DFT (r2SCAN) predicts that La4Cu3ReO12 in P63/mmc (remark: the magnetic order is undecided) has a magnetic moment of 2.20 μB per formula unit.
vdW-DF-cx gives 3R-WSe2 a net magnetic moment of 0.00 μB per formula unit.
r2SCAN+D3(BJ)-ATM predicts that Nb2TiVO8 in Cmmm (remark: another spin order may be lower) has a net moment of 2.85 μB/formula unit.
optB86b-vdW gives TlF in P213 a total magnetic moment of 0.00 μB per formula unit.
DFT (PBEsol) predicts that UFeSe3 in Cmcm (remark: doubtful; other calculations of this phase find no net moment) has a magnetic moment of 3.51 μB/formula unit.
hybrid DFT (HSE06) gives NiPtO3 in R3c a magnetic moment per formula unit of 0.00 μB.
GAM predicts that PtCu5Co4 in P3m1 (remark: another spin order may be lower) has a total spin moment per formula unit of 6.84 μB.
r2SCAN+rVV10 gives Na2PdSe2 in Cmc21 a net magnetic moment of 0.00 μB per formula unit.
DFT (PBE) gives Sr2MnSnO6 in P-3m1 (remark: another spin order may be lower) a total spin moment per formula unit of 3.0 μB.
DFT (PBEsol) predicts that NbCo3NiAg in Cc (remark: another spin order may be lower) has a total magnetic moment of 2.01 μB/formula unit.
r2SCAN+rVV10 predicts that Na4In2PbSn in Pmmm has a magnetic moment per formula unit of 0.00 μB.
hybrid DFT (HSE06) gives Li5Nb5WO18 in P1 a total magnetic moment of 0.00 μB/formula unit.